DFT results

Task: estimate the DFT-r2SCAN result for hR24-tungsten triboride (WB3) (space group R-3m, no. 166).
Answer: energy above hull (E_hull) 0.0 meV/atom, cohesive energy per atom 6.95 eV per atom, density of states at the Fermi energy 0.09 per eV per atom, unrenormalised electronic heat capacity coefficient 0.84 mJ/(mol K²), mass density 9.82 g/cm³ and formation energy with SOC -0.297 eV per atom

Q: What does PBEsol+DMFT give for W6Fe7 (space group R-3m)?
A: The electronic heat capacity coefficient is 90.09 mJ/(mol K²).

Task: estimate the r²SCAN+rVV10 result for Ni3FeSe8 (nickel iron selenide) (space group C2/m, no. 12).
Answer: energy above hull (E_hull) 33 meV/atom, cohesive energy per atom 3.75 eV per atom, density of states at the Fermi energy 0.43 per eV per atom, unrenormalised electronic heat capacity coefficient 12.1 mJ/(mol K²) and mass density 6.50 g/cm³

Task: estimate the PBEsol+DMFT result for CoNi4 (space group I4/m).
Answer: electronic heat capacity coefficient 136.85 mJ/(mol K²)

Task: estimate the DFT-r2SCAN result for intermetallic HfCu5Al7 (space group Imm2, no. 44).
Answer: energy above hull (E_hull) 9 meV/atom, cohesive energy per atom 4.23 eV per atom, density of states at the Fermi energy 0.22 per eV per atom, unrenormalised electronic heat capacity coefficient 6.8 mJ/(mol K²), mass density 6.23 g/cm³ and formation energy with SOC -0.310 eV per atom

Task: estimate the DFT-r2SCAN result for intermetallic LaAu2Zn (space group Pnma, no. 62).
Answer: energy above hull (E_hull) 19 meV/atom, cohesive energy per atom 3.77 eV per atom, density of states at the Fermi energy 0.44 per eV per atom, unrenormalised electronic heat capacity coefficient 4.16 mJ/(mol K²), mass density 11.67 g/cm³ and formation energy with SOC -0.728 eV per atom

Q: What does PBEsol+DMFT give for intermetallic TaRh (space group P2_1/m, no. 11)?
A: The electronic heat capacity coefficient is 3.132 mJ/(mol K²).

Q: What does PBEsol+DMFT give for intermetallic Ta4Co7Ag (space group R-3m, no. 166) (-2% uniaxial deformation along [1-100])?
A: The electronic heat capacity coefficient is 49.74 mJ/(mol K²).

Q: What does r²SCAN+rVV10 give for Cu(IO3)(OH) (basic copper iodate) (space group Pnma, no. 62)?
A: The 50 K vibrational entropy is 13.3 J/(mol K), the 100 K vibrational entropy is 39.2 J/(mol K), the 200 K vibrational entropy is 91.0 J/(mol K), the 298 K vibrational entropy is 134.4 J/(mol K), the 600 K vibrational entropy is 231.0 J/(mol K) and the 1000 K vibrational entropy is 310.8 J/(mol K).

Task: estimate the DFT-r2SCAN result for Sc6As2PTe3 (space group C2/m, no. 12).
Answer: energy above hull (E_hull) 37 meV/atom, cohesive energy per atom 4.88 eV per atom, density of states at the Fermi energy 0.42 per eV per atom, unrenormalised electronic heat capacity coefficient 11.8 mJ/(mol K²), mass density 5.10 g/cm³ and formation energy with SOC -1.529 eV per atom

Q: What does DFT-r2SCAN give for intermetallic ScZr2Ir (space group Immm, no. 71)?
A: The energy above hull (E_hull) is 86 meV/atom, the cohesive energy per atom is 6.17 eV per atom, the density of states at the Fermi energy is 0.75 per eV per atom, the unrenormalised electronic heat capacity coefficient is 7.12 mJ/(mol K²), the mass density is 8.56 g/cm³ and the formation energy with SOC is -0.537 eV per atom.

Q: What does PBEsol+DMFT give for LaIrCo2 (space group R-3m) (on the lattice of LaFeCo2)?
A: The electronic heat capacity coefficient is 62.16 mJ/(mol K²).